DFT results

Formula; Space group; Method; Remark; Result
Hg2SeTe; No. 160; Stillinger-Weber (force field); -; "unit-cell volume (hexagonal axes) 370.0 Å³; number of formula units Z 3"
Cs2Al2N2S; C2/m; DFT (LDA); -; "volume of the conventional unit cell (14 atoms) 276.6 Å³; volume per atom 19.76 Å³"
Na2Cu2PuTe4; C2/m; r2SCAN+rVV10; -; "unit cell volume 482.0 Å³; number of atoms in the cell 18"
Zr2VN3; C2/m; MACE-MPA-0 (machine-learned potential); -; "cell volume V 136.5 Å³; number of atoms in the cell 12"
LiCNS; No. 186; DFT-r2SCAN; -; unit cell volume (Z = 2) 161.1 Å³
Sn2CuAuPt4; No. 38; PET-OMat-S (machine-learned potential); -; "conventional cell volume (Z = 2) 269.1 Å³; volume per atom 16.82 Å³"
ZrSiO4; Pmma; DFT (LDA); -; "volume of the unit cell (Z = 2) 273.3 Å³; volume per atom 22.77 Å³"
cubic perovskite KBiO3; Pm-3m; DFT-PBEsol; -; "unit cell volume 74.11 Å³; number of formula units Z 1; volume per atom 14.82 Å³"
BiPbAsS5; No. 2; SevenNet-0 (machine-learned potential); -; "cell volume (16 atoms) 433.8 Å³; volume per atom 27.11 Å³"
Ag2Se; Fm-3m; MACE-MPA-0 (machine-learned potential); -; "cell volume 266.3 Å³; number of atoms in the cell 12"
ZrGe3O8; No. 65; DFT-r2SCAN; -; "unit cell volume 244.8 Å³; number of atoms in the cell 24"
CPN3; P3; r2SCAN+rVV10; -; "cell volume V 680.0 Å³; number of atoms in the cell 40"
cubic BSb; -; DFT-PBEsol; -; "volume of the unit cell (8 atoms) 142.4 Å³; volume per atom 17.80 Å³"
Te6O11Br2; Cmcm; r2SCAN+rVV10; -; "volume of the unit cell 1262 Å³; number of atoms in the cell 76"
Cu3Mg2P; No. 166; r2SCAN+D3(BJ)-ATM; -; volume of the conventional unit cell (hexagonal axes, Z = 3) 246.5 Å³
A-type Nd2O3; -; DFT-PBEsol; -; "unit-cell volume (5 atoms) 72.22 Å³; volume per atom 14.44 Å³"
Janus SnSSe; P3m1; PBE+D3(BJ); doubtful; "volume of the conventional unit cell 72.11 Å³; number of atoms in the cell 3; volume per atom 24.04 Å³"
C3H11Br3InNSi; No. 14; r2SCAN+rVV10; -; unit-cell volume (Z = 4) 1129 Å³
CrTiP; No. 62; DFT-r2SCAN; -; conventional cell volume (12 atoms) 160.2 Å³
AlAgSeS; No. 24; DFT-PBEsol; -; "unit-cell volume 357.0 Å³; number of formula units Z 4"
Li2GeS3; No. 9; PET-MAD-S 1.6 (machine-learned potential); -; "volume of the unit cell 488.0 Å³; number of atoms in the cell 24"
Sc3AsS3; No. 11; DFT-PBEsol; -; "unit cell volume 277.1 Å³; number of atoms in the cell 14; volume per atom 19.79 Å³"
LaZn5P; P4/mmm; HISS+SOC; -; unit cell volume (7 atoms) 143.6 Å³
KSrBe2(BO3)2F; P63/m; DFT-r2SCAN; -; "unit cell volume (26 atoms) 297.2 Å³; volume per atom 11.43 Å³"